DFT results

With r2SCAN, we obtain for PdHf7O16 (C2/c) a net magnetic moment of 0.00 μB/formula unit. Calculations on Cu2S (cuprous sulfide) (P42_12) with r2SCAN yield a total magnetic moment of 0.00 μB per formula unit. Calculations on PrInO3 (praseodymium indate) (Pnma) with r2SCAN (remark: 4f moments left out) yield a net moment per formula unit of 0.00 μB. Calculations on K4NaNp3O8 (R-3m) with r2SCAN+U yield a net moment of 10.00 μB per formula unit. With r2SCAN, we obtain for Co4Pd3Ir (Immm) (remark: another spin order may be lower) a total magnetic moment of 9.71 μB per formula unit. Calculations on Sr2Cu2O3 (Fdd2) with r2SCAN yield a total magnetic moment of 0.00 μB/formula unit. Calculations on Cs2AgAs (Cmcm) with r2SCAN yield a magnetic moment of 0.00 μB/formula unit. Calculations on Nb4Cu3 (P6/mmm) with r2SCAN yield a magnetic moment of 0.00 μB/formula unit. With r2SCAN, we obtain for NbSi2P4 (P63/mmc) a total magnetic moment of 0.65 μB/formula unit. Calculations on NaZnPO4 (sodium zinc phosphate) (I-4) with PBEsol yield a net moment per formula unit of 0.00 μB. With optB88-vdW, we obtain for FeCo6Ni2 (C2/m) (remark: another spin order may be lower) a total magnetic moment per formula unit of 13.45 μB. With r2SCAN+rVV10, we obtain for MgZrZn2 (P4/mmm) a magnetic moment per formula unit of 0.00 μB. Calculations on ZrB6 (Pm-3m) with r2SCAN yield a total spin moment of 0.00 μB/formula unit. Calculations on Li4O(O2) (C2/m) with r2SCAN yield a net moment of 0.00 μB per formula unit. Calculations on BeHfTe (Cmcm) with r2SCAN yield a net moment of 0.00 μB/formula unit. Calculations on CrTaO4 (chromium tantalate) (Pmn2_1) with HSE06 (remark: another spin order may be lower) yield a total spin moment per formula unit of 3.0 μB. Calculations on Sr6PbFe4O10Cl6 (P-4m2) with r2SCAN+U yield a total magnetic moment per formula unit of 0.00 μB. Calculations on CsZnAs (Cmcm) with r2SCAN+rVV10 yield a net magnetic moment of 0.00 μB/formula unit. With r2SCAN+rVV10, we obtain for KCrVO6 (P-1) a magnetic moment of 0.00 μB/formula unit. With HSEsol, we obtain for AgCrZrS4 (P2/m) (remark: other calculations of this phase find no net moment) a magnetic moment of 3.00 μB per formula unit. With r2SCAN, we obtain for Sc2MoGaC2 (P6_3/mmc) a net moment of 0.00 μB per formula unit. Calculations on FeCo2Ni2 (I4mm) with PBEsol (remark: another spin order may be lower) yield a total spin moment of 6.91 μB per formula unit. With r2SCAN+U, we obtain for Co6Fe3Ge3O16 (Cm) (remark: the magnetic order is undecided) a total spin moment of 26.00 μB per formula unit. With r2SCAN, we obtain for NiIn12V3O28 (Imm2) (remark: the magnetic order is undecided) a magnetic moment per formula unit of 1.00 μB.